When ordered Mg0.75Zn0.25O in Pm-3m (uniaxial strain ∥ [111]: +1.2%) is calculated with GGA-PBEsol, the static dielectric constant ε0 is 13.1.
We ran rVV10 on a two-dimensional structure of FeMnPBr in Pmm2 (4-layer stack) and found that its cleaving energy is 0.56 J m-2.
We ran r²SCAN on cubic perovskite cesium strontium chloride and found that its conduction-band effective mass is 0.42 mₑ.
When a two-dimensional structure of ordered H2Cd0.5Zn0.5O2 in P2/m (2-layer stack) is calculated with MACE-MPA-0+D3(BJ) (machine-learned potential), the cleaving energy is 0.42 J m-2.